[EAM (force field)] FeNi4 (I4/m): unit cell volume (Z = 2) = 110.4 Å³
[SevenNet-0 (machine-learned potential)] NaLaHfTiO6 (F-43m): cell volume (Z = 4) = 513.3 Å³, volume per atom = 12.83 Å³
[r2SCAN] Cd₅ZnS₅Se (P31m): conventional cell volume = 298.5 Å³, number of formula units Z = 1, volume per atom = 24.88 Å³
[r2SCANh] Cu₂ZnSiSe₃S (Cm): cell volume = 324.2 Å³, number of atoms in the cell = 16
[r2SCAN] HfNi3 (R-3m): unit-cell volume (hexagonal axes, 36 atoms) = 452.8 Å³, volume per atom = 12.58 Å³
[optB88-vdW] Rh₂ZnIn (P4/mmm): volume of the unit cell (4 atoms) = 61.17 Å³
[SCAN+rVV10] PdCu₂Al (P4/mmm): cell volume (Z = 1) = 50.53 Å³
[LDA] ordered In₁.₅Ga₀.₅O₃ (R3): unit cell volume (hexagonal axes) = 345.5 Å³, number of atoms in the cell = 30
[PBE] La₄NiCd (F4̄3m): volume of the unit cell = 2858 Å³, number of formula units Z = 16
[PBEsol] Sc2Mo2C3 (P-1): cell volume (Z = 1) = 88.58 Å³
[r2SCAN] RaSrCaFeS₆ (F4̄3m): volume of the conventional unit cell (Z = 4) = 957.7 Å³
[PET-OMat-S (machine-learned potential)] Sc5HfCu4 (P4/mmm): volume of the unit cell = 183.6 Å³, number of atoms in the cell = 10
[r2SCAN] Ru₆Ag₇Ge₂Si₃ (P4/mmm): unit cell volume = 264.2 Å³, number of atoms in the cell = 18
[PBEsol] perovskite KNiF3 (Pm-3m): unit-cell volume (5 atoms) = 62.90 Å³
[PBEsol] HfTiNbN₃ (P3m1): cell volume = 62.56 Å³, number of formula units Z = 1
[PET-OMat-S (machine-learned potential)] SnGe₃Te₄ (Cm): volume of the conventional unit cell = 474.7 Å³, number of formula units Z = 2
[r2SCAN+rVV10] RbBiSnBr6 (P312): unit cell volume = 350.0 Å³, number of atoms in the cell = 9
[PBE+D3(BJ)] CdF₂ (P4₂/mnm) (remark: doubtful): conventional cell volume (Z = 2) = 94.08 Å³
[GFN1-xTB (tight binding)] Ag (I4/mmm): volume of the conventional unit cell (2 atoms) = 38.21 Å³
[r2SCANh] Sc7GaAl24N32 (Cmm2): conventional cell volume = 1441 Å³, number of formula units Z = 2
[r2SCAN+rVV10] TaNbPdSe6 (Cm): cell volume (18 atoms) = 400.5 Å³
[PBEsol] ordered Ga₀.₇₅In₀.₂₅N (P3m1): volume of the unit cell (8 atoms) = 98.82 Å³
[r2SCAN] CaIrB (C2/m): unit cell volume = 430.6 Å³, number of atoms in the cell = 24
[SevenNet-l3i5 (machine-learned potential)] tetragonal perovskite SrNbO₃ (I4/mcm): cell volume V (Z = 4) = 271.7 Å³
[PBEsol] TaO (R3̄m): volume of the conventional unit cell (hexagonal axes) = 65.10 Å³, number of formula units Z = 3
[r2SCAN] RhN₂ (Pnnm): conventional cell volume = 55.19 Å³, number of formula units Z = 2
[r2SCAN] TiTaWC₃ (P3m1): volume of the conventional unit cell = 63.18 Å³, number of formula units Z = 1
[HSE06] GePb₅C₂ (P3m1): cell volume (8 atoms) = 206.1 Å³, volume per atom = 25.76 Å³
[PET-OMat-S (machine-learned potential)] CuRu (P4/mmm): unit cell volume (Z = 1) = 26.10 Å³, volume per atom = 13.05 Å³
[vdW-DF2] Sn₃Zn₃Te₅Se (Cm): volume of the conventional unit cell (Z = 2) = 892.7 Å³
[GFN1-xTB (tight binding)] TiC (P6₃mc): unit cell volume (Z = 6) = 127.2 Å³
[PBEsol] LaYSbTe (R3m): conventional cell volume (hexagonal axes, 12 atoms) = 368.6 Å³, volume per atom = 30.72 Å³